optB88-vdW predicts that triclinic InBr2Cl (space group P1) has a cell volume of 241.9 Å³, a number of formula units Z of 2 and a volume per atom of 30.23 Å³.

HSE06 gives Tl3TeO3F3 (space group R3) a cell volume (hexagonal axes) of 607.2 Å³, a number of formula units Z of 3 and a volume per atom of 20.24 Å³.

PBEsol gives trigonal Ga2NP (space group P3m1) a unit cell volume of 62.15 Å³, a number of formula units Z of 1 and a volume per atom of 15.54 Å³.

PET-OMAD-S (machine-learned potential) gives monoclinic Ba2Bi2S5 (space group C2/m) a cell volume V of 531.3 Å³, a number of atoms in the cell of 18 and a volume per atom of 29.51 Å³.